When a (10-14)-oriented surface of BrINa4Pb2Sb2 [R3m] is calculated with r²SCAN+rVV10, the surface energy per unit area is 0.43 J/m^2.
When the (111) surface of Th [Fm-3m] is calculated with r²SCAN+rVV10, the surface energy per unit area is 1.34 J/m^2.
When a (0001)-oriented surface of Hf2Hg2N3Zr2 [P-3m1] is calculated with DFT-r2SCAN, the surface energy per unit area is 0.82 J/m^2.
When the (010) surface of Nb4SiTe4 [Pbam] is calculated with r²SCAN+rVV10, the surface energy per unit area is 0.15 J/m^2.
When a (211)-oriented surface of MgOSc3 [Pm-3m] is calculated with DFT-r2SCAN, the surface energy per unit area is 1.44 J/m^2.
When a (001)-oriented surface of O5Ru2 [C2/m] (9.7 Å thick film) is calculated with r²SCAN+SOC, the surface energy per unit area is 0.75 J/m^2.
We ran DFT-r2SCAN on the (0001) surface of Ta2C [R-3m] and found that its surface energy per unit area is 2.52 J/m^2.
We ran DFT-r2SCAN on a (0001)-oriented surface of BaGeZn [P63/mmc] (terminated by half a layer of Ba, with ZnGe beneath) and found that its surface energy per unit area is 0.81 J/m^2.
We ran r²SCAN+rVV10 on the (11-1) surface of Li3BiZn2O6 [C2/m] and found that its surface energy per unit area is 0.97 J/m^2.
We ran DFT-r2SCAN on a (111)-oriented surface of N4Ta2Zn [Fd-3m] and found that its surface energy per unit area is 1.74 J/m^2.
When a (031)-oriented surface of NiTbY2 [Pnma] is calculated with DFT-r2SCAN, the surface energy per unit area is 1.08 J/m^2.
We ran DFT-r2SCAN on a (11-2)-oriented surface of Ca5N6Si2 [C2/m] and found that its surface energy per unit area is 1.02 J/m^2.
When the (114) surface of Zn7AlSn8As16 [I-4] is calculated with DFT-r2SCAN, the surface energy per unit area is 0.61 J/m^2.
We ran r²SCAN+rVV10 on the (100) surface of RuTeSe [P213] and found that its surface energy per unit area is 1.21 J/m^2.
When a (121)-oriented surface of olivine-type Ca2GeS4 is calculated with DFT-r2SCAN, the surface energy per unit area is 0.56 J/m^2.
When a (11-20)-oriented surface of N4Zr3 [R-3m] (6.8 Å thick film) is calculated with DFT-r2SCAN, the surface energy per unit area is 2.06 J/m^2.